Compound	Space group	System	Theory	Result	observed
Cu4AuZn4	No. 139	-	r2SCAN	spectral width of the hyperbolic regime 0.00 eV; mean imaginary dielectric constant ε₂ due to interband transitions at wavelengths of 800 to 2500 nm 17	-
In5GaP2Sb4	No. 8	-	vdW-DF3-opt2	mean density of states in a window of roughly ±0.4 eV centred on EF 0.072 states/eV per atom	-
MgRhCu2	No. 123	-	OFR2	mean density of states in a window of roughly ±0.4 eV centred on EF 0.527 states/eV per atom	-
Cd3ZnSeTe3	R3m	-1.5% biaxial strain in the (10-10) plane	PBEsol	frequency of the lowest Γ-point optical mode (negative values denote imaginary frequencies) 21.89 cm^-1	-
ScTa3Zr2	No. 189	-	PBEsol	formation energy 0.24 eV atom⁻¹	-
NiAs-type AlAs	No. 194	no spin	r²SCAN+rVV10	volumetric mass density 4.71 g/cc; E_coh per atom 3.72 eV atom⁻¹; DOS(EF) 0.14 per eV per atom	AlAs (F-43m): cohesive energy 3.78 eV per atom; AlAs (zincblende, F-43m): density 3.76 g/cm³
HfTe4	No. 125	-	r²SCAN+rVV10	shear modulus μ 18 GPa; elastic modulus 47 GPa	-
La7Ni3	P63mc	-	r2SCAN	imaginary part of the interband dielectric function at 0.5 eV 121; imaginary part of the interband dielectric function at 0.75 eV 77; imaginary part of the interband dielectric function at 1 eV 53; imaginary part of the interband dielectric function at 1.25 eV 40; imaginary part of the interband dielectric function at 1.5 eV 29; imaginary part of the interband dielectric function at 2 eV 21	-